Computed values

At the DFT (r2SCAN) level, the (110) Ca2Ag surface (space group #62) (5.3 Å thick film) (remark: doubtful) shows a density of states within about 0.2 eV of the Fermi level of 0.706 states/eV per atom.
At the PBEsol+SOC level, CaMnSb2 (space group #129) (remark: not the ground state) shows a density of states within about 0.2 eV of the Fermi level of 0.646 states/eV per atom, a largest spin moment on one atom of 3.089 μB and a largest orbital moment on one atom, in size of 0.034 μB.
According to DFT-PBEsol, BaMgAuZn (space group #160) has a density of states within about 0.2 eV of the Fermi level of 0.511 states/eV per atom, a mean Fermi velocity of 6.024 10⁵ m/s, a shear modulus (Hill average) of 16.39 GPa, a Young's modulus (Hill average) of 43.33 GPa, an elastic constant C11 of 85.55 GPa and an elastic constant C12 of 40.45 GPa.
At the PBEsol+SOC level, T′-lanthanum copper oxide (space group #139) shows a density of states within about 0.2 eV of the Fermi level of 0.153 states/eV per atom.
At the DFT (LDA) level, Pt3Au2Cu (space group #164) shows a density of states within about 0.2 eV of the Fermi level of 0.561 states/eV per atom.
At the AM05 level, Ru3PtNi2 (space group #156) shows a density of states within about 0.2 eV of the Fermi level of 1.298 states/eV per atom, a spin polarisation near the Fermi level of -38.58 % and a largest spin moment on one atom of 0.600 μB.
According to DFT (LDA), MnPdNiGa (space group #119) has a density of states within about 0.2 eV of the Fermi level of 0.535 states/eV per atom, a mean Fermi velocity of 3.779 10⁵ m/s, a spin polarisation near the Fermi level of -16.78 % and a largest spin moment on one atom of 3.372 μB.
At the r2SCAN+SOC level, Ti2W2Cu3 (space group #156) (cell parameters taken from Ta2Ti2Cu3) shows a density of states within about 0.2 eV of the Fermi level of 0.839 states/eV per atom.